Computed values

Formula; Space group; Theory; r2SCANh band gap [eV]; Eg,dir − Eg (r2SCANh) [eV]
tetragonal MnPo; P4/nmm; r²SCANh; 1.82; 0.26